First-principles data

cubic RhMnTiSi in F-43m by r2SCAN meta-GGA => phonon entropy S_ph(50 K) 2.4 J/(mol K), phonon entropy S_ph(100 K) 16.8 J/(mol K), phonon entropy S_ph(200 K) 56.8 J/(mol K), phonon entropy S_ph(298 K) 89.6 J/(mol K), phonon entropy S_ph(600 K) 154.4 J/(mol K), phonon entropy S_ph(1000 K) 204.0 J/(mol K)
rhombohedral U4EuN5 in R-3m by r2SCAN meta-GGA => distance to the convex hull 21 meV atom⁻¹, cohesive energy per atom 6.30 eV atom⁻¹, density of states at the Fermi level 0.73 per eV per atom, γ_band 17.2 mJ/(mol K²), mass per unit volume 12.9 g/cm^3, SOC-corrected formation energy -1.540 eV atom⁻¹
CaMg5P4 in P-3m1 by r2SCAN meta-GGA => lowest ω_opt(Γ) (< 0 if imaginary) 88.43 cm⁻¹, linear CTE α_avg (300 K) 14.24 ×10⁻⁶ K⁻¹, mean Gruneisen parameter ⟨γ⟩ (300 K) 1.507, heat capacity C_p at room temperature 226.4 J/(mol K), 298.15 K entropy 257.6 J/(mol K)
monoclinic ordered Cs0.4Li0.6I in C2/m by r²SCAN+rVV10 => heat capacity at constant volume (50 K) 30.0 J/(mol K), heat capacity at constant volume (100 K) 39.2 J/(mol K), heat capacity at constant volume (200 K) 46.0 J/(mol K), heat capacity at constant volume (298 K) 48.0 J/(mol K), heat capacity at constant volume (600 K) 49.4 J/(mol K), heat capacity at constant volume (1000 K) 49.6 J/(mol K)
tetragonal PdRh4Ru in P4/mmm by r2SCAN meta-GGA => distance to the convex hull 53 meV atom⁻¹, cohesive energy per atom 5.31 eV atom⁻¹, density of states at the Fermi level 1.34 per eV per atom, γ_band 19.02 mJ/(mol K²), mass per unit volume 12.35 g/cm^3
orthorhombic In2PtSc3 in Cmmm by r2SCAN meta-GGA => distance to the convex hull 59 meV atom⁻¹, cohesive energy per atom 4.55 eV atom⁻¹, density of states at the Fermi level 0.62 per eV per atom, γ_band 8.82 mJ/(mol K²), mass per unit volume 7.43 g/cm^3, SOC-corrected formation energy -0.786 eV atom⁻¹
a-In2O3-SnO2 (41.8 mol% In2O3, balance SnO2) by r²SCAN+rVV10 (remark: a learned potential made the glass) => vibrational entropy (300 K) 2.56 k_B per atom, zero-point energy (ZPE) 63.8 meV atom⁻¹
orthorhombic Zn2La5N2 in Ima2 by r²SCAN+rVV10 => distance to the convex hull 89 meV atom⁻¹, cohesive energy per atom 4.59 eV atom⁻¹, density of states at the Fermi level 0.66 per eV per atom, γ_band 14.04 mJ/(mol K²), mass per unit volume 5.86 g/cm^3
tetragonal Ni2Mg5CuO8 in P4/mmm by r²SCAN+U => distance to the convex hull 27 meV atom⁻¹, density of states at the Fermi level 0.11 per eV per atom, γ_band 4.2 mJ/(mol K²), mass per unit volume 4.84 g/cm^3
tetragonal Cu4LaSb3 in P4/mmm by r2SCAN meta-GGA => distance to the convex hull 131 meV atom⁻¹, cohesive energy per atom 3.68 eV atom⁻¹, density of states at the Fermi level 0.19 per eV per atom, γ_band 3.52 mJ/(mol K²), mass per unit volume 7.64 g/cm^3, SOC-corrected formation energy -0.283 eV atom⁻¹
tetragonal VS2 (vanadium(IV) sulfide) in P42/mnm, under +1.12% shear between [001] and [110] by PBEsol+DMFT => γ 9.372 mJ/(mol K²)
orthorhombic Ga3PdCe in Cmcm by r2SCAN meta-GGA => distance to the convex hull 0.0 meV atom⁻¹, cohesive energy per atom 4.09 eV atom⁻¹, density of states at the Fermi level 0.44 per eV per atom, γ_band 5.25 mJ/(mol K²), mass per unit volume 7.83 g/cm^3
tetragonal Al2RhNb in P4/mmm by PET-OMAD-S (machine-learned potential) => lowest ω_opt(Γ) (< 0 if imaginary) 139.2 cm⁻¹, linear CTE α_avg (300 K) 9.135 ×10⁻⁶ K⁻¹, mean Gruneisen parameter ⟨γ⟩ (300 K) 1.769, heat capacity C_p at room temperature 90.84 J/(mol K), 298.15 K entropy 104.44 J/(mol K)
CaCu8As4 in I4/m by r2SCAN meta-GGA => distance to the convex hull 22 meV atom⁻¹, cohesive energy per atom 3.65 eV atom⁻¹, density of states at the Fermi level 0.30 per eV per atom, γ_band 9.1 mJ/(mol K²), mass per unit volume 6.97 g/cm^3
tetragonal AlMn2Si in P4/mmm by PBEsol+DMFT => γ 31.348 mJ/(mol K²)
monoclinic NiY6S5 in C2/m by r2SCAN meta-GGA => distance to the convex hull 0.0 meV atom⁻¹, cohesive energy per atom 5.65 eV atom⁻¹, density of states at the Fermi level 0.27 per eV per atom, γ_band 7.7 mJ/(mol K²), mass per unit volume 4.85 g/cm^3
monoclinic AlZn6AgSr2 in C2/m by r2SCAN meta-GGA => distance to the convex hull 91 meV atom⁻¹, cohesive energy per atom 2.08 eV atom⁻¹, density of states at the Fermi level 0.45 per eV per atom, γ_band 10.7 mJ/(mol K²), mass per unit volume 5.39 g/cm^3
AgHgAsS3 in Cc by r2SCAN meta-GGA => heat capacity at constant volume (50 K) 60.0 J/(mol K), heat capacity at constant volume (100 K) 96.0 J/(mol K), heat capacity at constant volume (200 K) 129.0 J/(mol K), heat capacity at constant volume (298 K) 139.2 J/(mol K), heat capacity at constant volume (600 K) 147.0 J/(mol K), heat capacity at constant volume (1000 K) 148.8 J/(mol K)
PbFeO(BO3) in Pnma by r²SCAN+U => heat capacity at constant volume (50 K) 25.2 J/(mol K), heat capacity at constant volume (100 K) 55.3 J/(mol K), heat capacity at constant volume (200 K) 97.3 J/(mol K), heat capacity at constant volume (298 K) 121.8 J/(mol K), heat capacity at constant volume (600 K) 154.0 J/(mol K), heat capacity at constant volume (1000 K) 165.9 J/(mol K)
rhombohedral Li4NCl in R-3m by r2SCAN meta-GGA => phonon entropy S_ph(50 K) 4.8 J/(mol K), phonon entropy S_ph(100 K) 24.0 J/(mol K), phonon entropy S_ph(200 K) 71.4 J/(mol K), phonon entropy S_ph(298 K) 113.4 J/(mol K), phonon entropy S_ph(600 K) 204.6 J/(mol K), phonon entropy S_ph(1000 K) 277.8 J/(mol K)
monoclinic BiCoO5P in P21/c by r²SCAN+U => heat capacity at constant volume (50 K) 28.8 J/(mol K), heat capacity at constant volume (100 K) 67.2 J/(mol K), heat capacity at constant volume (200 K) 115.2 J/(mol K), heat capacity at constant volume (298 K) 142.4 J/(mol K), heat capacity at constant volume (600 K) 178.4 J/(mol K), heat capacity at constant volume (1000 K) 191.2 J/(mol K)
hexagonal Sn2NbHf6 in P-62m by r2SCAN meta-GGA => distance to the convex hull 57 meV atom⁻¹, cohesive energy per atom 5.88 eV atom⁻¹, density of states at the Fermi level 0.50 per eV per atom, γ_band 10.71 mJ/(mol K²), mass per unit volume 11.74 g/cm^3, SOC-corrected formation energy -0.201 eV atom⁻¹
2H-silver iron oxide (AgFeO2) in P63/mmc by harmonic phonons (r²SCAN+U, with PBEsol+U's Born charges) => vibrational heat capacity C_v at 298 K from r2SCAN+U harmonic phonons 80.8 J/(mol K)
Pd8AlSi2 in C2/m by r2SCAN meta-GGA => distance to the convex hull 46 meV atom⁻¹, cohesive energy per atom 4.78 eV atom⁻¹, density of states at the Fermi level 0.39 per eV per atom, γ_band 10.0 mJ/(mol K²), mass per unit volume 9.72 g/cm^3
Ti2Ta3W in P-1 by r2SCAN meta-GGA => distance to the convex hull 35 meV atom⁻¹, cohesive energy per atom 6.87 eV atom⁻¹, density of states at the Fermi level 1.15 per eV per atom, γ_band 16.20 mJ/(mol K²), mass per unit volume 13.15 g/cm^3, SOC-corrected formation energy -0.004 eV atom⁻¹
Ca4SiTe2 in I-42d by r²SCAN, harmonic => upper bound over lower bound of the lowest forbidden phonon frequency range (DFT-r2SCAN, 1 if there is none) 1.09, zero-point energy (ZPE) calculated with r2SCAN 26.6 meV atom⁻¹, S_vib(298 K, r2SCAN) 261.8 J/(mol K)
monoclinic V2NiSe4S2 in C2/m by r²SCAN+rVV10 => distance to the convex hull 96 meV atom⁻¹, cohesive energy per atom 4.20 eV atom⁻¹, density of states at the Fermi level 0.25 per eV per atom, γ_band 5.22 mJ/(mol K²), mass per unit volume 5.32 g/cm^3
monoclinic CuPtSr2 in P21/m by r2SCAN meta-GGA => distance to the convex hull 2 meV atom⁻¹, cohesive energy per atom 3.83 eV atom⁻¹, density of states at the Fermi level 0.36 per eV per atom, γ_band 3.40 mJ/(mol K²), mass per unit volume 6.65 g/cm^3, SOC-corrected formation energy -0.511 eV atom⁻¹
tetragonal BiPd15Fe4 in P4/mmm by r2SCAN meta-GGA => distance to the convex hull 12 meV atom⁻¹, cohesive energy per atom 4.28 eV atom⁻¹, density of states at the Fermi level 0.42 per eV per atom, γ_band 19.8 mJ/(mol K²), mass per unit volume 11.26 g/cm^3, SOC-corrected formation energy -0.151 eV atom⁻¹
beta-molybdenum digermanide (MoGe2) by r2SCAN meta-GGA => Cp at room temperature 71.4 J/(mol K), heat capacity per unit mass at room temperature 0.295 kJ/(kg K), C_el 0.3 J/(mol K)
tetragonal AlNi15Co4 in P4/mmm by r2SCAN meta-GGA => distance to the convex hull 24 meV atom⁻¹, cohesive energy per atom 4.69 eV atom⁻¹, density of states at the Fermi level 0.93 per eV per atom, γ_band 44.0 mJ/(mol K²), mass per unit volume 8.86 g/cm^3
Y3Ni3Sb4 in I-43d by r2SCAN meta-GGA => distance to the convex hull 50 meV atom⁻¹, cohesive energy per atom 4.52 eV atom⁻¹, density of states at the Fermi level 0.47 per eV per atom, γ_band 11.1 mJ/(mol K²), mass per unit volume 7.27 g/cm^3, SOC-corrected formation energy -0.874 eV atom⁻¹